Within PBEsol, tetragonal LaPtGe2Al [No. 107] is found to have a lowest ω_opt(Γ) (< 0 if imaginary) of 74.70 cm^-1.
Within MACE-MPA-0 (machine-learned potential), LuH2O2Cl [P21/m] is found to have a lowest ω_opt(Γ) (< 0 if imaginary) of 89.07 cm^-1.
Holes in double perovskite LiBa2ReO6 was studied in HSE06 + spin-orbit coupling, where its (S²σ/τ)_max at T = 300 K equals 37 ×10¹⁰ W/(m K² s), its (S²σ/τ)_max at T = 600 K equals 59 ×10¹⁰ W/(m K² s) and its (S²σ/τ)_max at T = 900 K equals 66 ×10¹⁰ W/(m K² s).
Ga3Al5As4Sb4 [R3m] was studied in PBE0, where its calculated minimum vertical band gap equals 1.202 eV.
rhombohedral La2PtS [No. 166] (in the unit cell of La2PtSe) was studied in PET-OMat-S (machine-learned potential), where its lowest ω_opt(Γ) (< 0 if imaginary) equals 54.64 cm^-1.
rhombohedral RbIr(PO4)2 [No. 148] was studied in r²SCAN, where its absolute value of the spin moment μS at the Ir site (SOC included) equals 0.64 μB and its total spin moment (SOC included) equals 1.65 μB per formula unit.
Within mTASK, trigonal Mg2PbF6 [No. 162] is found to have a calculated Eg of 7.9 eV.
Within r²SCAN, L12 Ni3Pd is found to have a N(EF) of 1.24 per eV per atom.